With r²SCAN+U+rVV10, we obtain for LiWCl6 in P1 a unit-cell volume of 749.8 Å³ and a number of formula units Z of 4.
Calculations on Pd3NdS4 in Pm-3n, No. 223 with DFT (r2SCAN) yield a unit-cell volume (16 atoms) of 305.4 Å³.